Simulation summary

Task: estimate the r2SCAN result for Rb2Ba(CO3)2 (R-3m).
Answer: DOS effective mass m<sub>d</sub>* of the conduction band 0.75 mₑ, effective density of states for electrons at T = 300 K 1.6e+19 per cm³, energy difference between the first and second conduction bands 1.46 eV, effective mass (holes) 3.7 mₑ, density of states effective mass of holes 4.6 mₑ and effective density of states in the valence band at 300 K 2.5e+20 per cm³

Q: What does PBEsol give for Ba4Zn2SbAsBi2 (Cm)?
A: The lowest optical phonon frequency at Γ (imaginary shown as negative) is 36.36 cm-1.

Task: estimate the r2SCAN result for alpha-AgAlO<sub>2</sub> (evaluated at temperature T = 300 K).
Answer: median mean free path of heat-carrying phonons 48 nm, median v<sub>g</sub> (heat carriers) 5.2 km/s and median lifetime of the phonons responsible for heat conduction 10 ps

Task: estimate the r2SCAN+rVV10 result for KHgPuS<sub>3</sub> (Cmcm).
Answer: ΔE<sub>hull</sub> 39 meV per atom, cohesive energy 3.79 eV per atom, crystal density 6.13 g/cc and heat of formation with spin-orbit effects included -1.349 eV per atom

Task: estimate the HSE06 result for LaYO<sub>2</sub>(CN<sub>2</sub>) (Pbam).
Answer: theoretical lowest direct bandgap 4.51 eV

Q: What does r2SCAN give for HfPtAu (I4mm)?
A: The quadrupole asymmetry parameter for hafnium is 0.00.

Task: estimate the r2SCAN result for Sr<sub>3</sub>MgNb<sub>2</sub>O<sub>9</sub> (P-3m1).
Answer: ΔH<sub>f</sub> -3.21 eV per atom

Q: What does r2SCAN give for Mg<sub>2</sub>Ga<sub>2</sub>O<sub>3</sub> (Pm)?
A: The crystal density is 4.73 g/cc, the energy above the lowest-energy combination of other phases is 67 meV per atom, the cohesive energy is 4.66 eV per atom and the N(E<sub>F</sub>) is 0.06 per eV per atom.

Q: What does r2SCAN+rVV10 give for Ba2ZnPN (P21/m)?
A: The C44 is 31.3 GPa, the C55 is 24.9 GPa, the C66 is 19.3 GPa, the C15 is 0.1 GPa, the C25 is 0.7 GPa and the C35 is 10.9 GPa.

Task: estimate the r2SCAN+D3(BJ) result for thiourea (CH<sub>4</sub>N<sub>2</sub>S) phase VI (Pnma) (at 6 GPa).
Answer: V/N 8.3 Å³/atom

Q: What does r2SCAN+U+rVV10 give for LiTiCl<sub>4</sub> (P2/m)?
A: The net magnetization is 0.00 Bohr magnetons per atom.

Q: What does r2SCAN give for NbCoRuAl (F-43m)?
A: The imaginary part of the interband dielectric function at 3 eV is 29 and the imaginary part of the interband dielectric function at 5 eV is 11.